{"compound": "B10Ba4ClF2NaO18", "space_group": "P2_1/c", "method": "r2SCAN", "formation enthalpy [eV atom⁻¹]": -2.92}
{"compound": "In8Pb2Tl", "space_group": "C2/m", "method": "r2SCAN", "formation enthalpy [eV atom⁻¹]": 0.02}
{"compound": "BaBe2N2", "space_group": "I4/mcm", "method": "diffusion Monte Carlo on cohesion (with LDA's fixed nodes)", "diffusion Monte Carlo cohesive energy [eV atom⁻¹]": 4.77}
{"compound": "CuPSe5Ti", "space_group": "P-1", "system": "copper monovacancy (V_Cu), 2i site at (0.04, 0.35, 0.37)", "method": "r2SCAN+rVV10 with HSE06 band edges", "remark": "further charges may be stable", "(0/−) CTL above the VBM [eV]": 0.31, "(0/−) CTL below the CBM [eV]": 0.62}
{"compound": "O7PVZn2", "space_group": "Cm", "method": "r2SCAN", "ε(0)": 15.0}
{"compound": "δ-Ga2O3", "observed": "Ga2O3 (β, C2/m): smallest direct gap = 4.9 eV (ARPES)", "method": "optB88-vdW", "calculated Eg^dir [eV]": 2.704}
{"compound": "AlHf2", "space_group": "I4/mcm", "method": "PBEsol + SOC", "λ": 0.55, "share of the total EPC constant due to the three lowest-frequency phonon branches [%]": 41, "SC transition temperature (Tc) [K]": 1.3, "anisotropic superconducting transition temperature [K]": 1.4, "Tc^McMillan [K]": 1.4, "Tc^AD [K]": 1.5}
{"compound": "Li6Nb2O7", "space_group": "P-1", "method": "HSE06 + SOC", "intrinsic thermopower along the most conductive direction at 900 K [uV/K]": 445, "intrinsic S at T = 900 K along the principal axis with the second-largest σ [uV/K]": -789, "undoped Seebeck coefficient along the third-best conducting direction at 900 K [uV/K]": -505}
{"compound": "MgScSe2", "space_group": "P-3m1", "method": "r2SCAN", "3d orbital population per Sc atom (occupied states)": 2.0, "mean energy of the filled scandium 3d states measured from the Fermi level [eV]": -3.23, "4p orbital population per Se atom (occupied states)": 5.1, "mean energy of the filled selenium 4p states measured from the Fermi level [eV]": -5.07}
{"compound": "AgBr4Li3", "space_group": "Pmn2_1", "method": "r2SCAN+rVV10", "V/N [Å³/atom]": 25.6}
{"compound": "Ge3S3Se2Sn3Te", "space_group": "Cm", "method": "r2SCAN", "density [g/cc]": 5.149, "average nearest-neighbor distance [Å]": 2.661, "a-axis length [Å]": 6.965, "unit-cell edge length b [Å]": 12.09, "c lattice constant [Å]": 7.686, "∠(a, c) of the conventional cell [°]": 107.8}
{"compound": "alpha-SnO", "space_group": "P4/nmm", "system": "Ga on Sn's site next to a vacancy of Sn", "method": "HSE06", "binding energy for Fermi energy at the valence band edge (positive if bound) [eV]": 0.95, "binding energy for Fermi energy at mid-gap (positive if bound) [eV]": 0.73, "binding energy for Fermi energy at the conduction band edge (positive if bound) [eV]": 0.12, "binding energy for neutral pair from neutral constituents (positive if bound) [eV]": 1.12}
{"compound": "calcite-type BO3V", "space_group": "R-3c", "method": "LDA", "formation enthalpy [eV atom⁻¹]": -2.60}
{"compound": "Y2Ag2Te3Se", "space_group": "Cm", "system": "electrons", "method": "HSE06 + SOC", "Seebeck coefficient at 600 K and a carrier concentration of 1e+18 cm⁻³ [uV/K]": -578, "Seebeck coefficient at 600 K and a carrier concentration of 1e+19 cm⁻³ [uV/K]": -380, "Seebeck coefficient at 600 K and a carrier concentration of 1e+20 cm⁻³ [uV/K]": -188, "Seebeck coefficient at 600 K and a carrier concentration of 1e+21 cm⁻³ [uV/K]": -77}
{"compound": "NNbTi2", "space_group": "R-3m", "method": "r2SCAN", "real dielectric function ε1(633 nm)": 2.4, "imaginary part of the relative permittivity at 633 nm": 20}
{"compound": "YMoN3", "space_group": "C2/c", "system": "(001) surface, ending in N over 2 N", "method": "r2SCAN", "position of filled surface states above the valence band edge [eV]": 0.52, "half the trace of the surface stress tensor (tensile positive) [N/m]": 0.4}
{"compound": "C26H16F8P2", "space_group": "P-1", "method": "r2SCAN+rVV10", "electron DOS mass mde [m₀]": 7.1, "Nc at 300 K [per cm³]": 4.8e+20, "E_CB2 − E_CB1 [eV]": 0.01, "mh* [m₀]": 4.0, "DOS effective mass m*_DOS (holes) [m₀]": 6.7, "effective DOS Nv (T = 300 K) [per cm³]": 4.4e+20}
{"compound": "GePt8Rh3", "space_group": "P-3m1", "method": "r2SCAN", "density [g/cc]": 18.08, "decomposition energy (negative if stable) [meV/atom]": 55, "cohesive energy per atom [eV atom⁻¹]": 5.56, "DOS(EF) [per eV per atom]": 1.18}
{"compound": "Al0.5In0.5As/InP0.5625As0.4375 heterostructure, coherently strained to (001)-oriented InP", "method": "HSE06 + SOC", "ΔEc (second layer relative to the first layer) [eV]": -0.432, "ΔEv (first layer relative to the second layer) [eV]": -0.101, "calculated Eg(first layer) [eV]": 1.429, "calculated Eg(second layer) [eV]": 0.896}
{"compound": "Heusler Co2FeGa", "system": "uniaxial strain ∥ [111]: +1.5%", "method": "HSE06", "electronic density of states near the Fermi level (within about 0.2 eV) [states/eV per atom]": 0.622, "spin polarization around the Fermi energy [%]": -62.10, "largest local magnetic moment (spin contribution) [μB]": 3.266, "strain energy Es [meV/atom]": 2.145, "σ (uniaxial, tension positive) [GPa]": 3.646}
{"compound": "C2SnTi4Zn", "space_group": "P-6m2", "method": "r2SCAN", "zz component of the Zn electric-field-gradient tensor in its principal axis system [×10²¹ V/m²]": -10.5, "EFG asymmetry parameter η at the Zn site": 0.00, "Zn quadrupolar coupling magnitude [MHz]": 31.1, "maximum zinc nuclear quadrupole resonance (NQR) frequency [MHz]": 9.33, "zz component of the Sn electric-field-gradient tensor in its principal axis system [×10²¹ V/m²]": -29.8, "EFG asymmetry parameter η at the Sn site": 0.00}
{"compound": "AuMgNaO4Sn", "space_group": "P2_1/c", "method": "HSE06", "calculated minimum direct energy gap [eV]": 1.66}
{"compound": "AuBa2NRu", "space_group": "P4/mmm", "method": "r2SCAN+rVV10", "shear modulus of elasticity [GPa]": 31.7, "Young's modulus [GPa]": 82.6, "Poisson's ratio (μ)": 0.30, "density [g/cc]": 7.93, "incompressibility K [GPa]": 63.5, "universal elastic anisotropy index": 3.4}
{"compound": "ScZr3C4", "space_group": "R-3m", "method": "r2SCAN", "V/N [Å³/atom]": 13.0}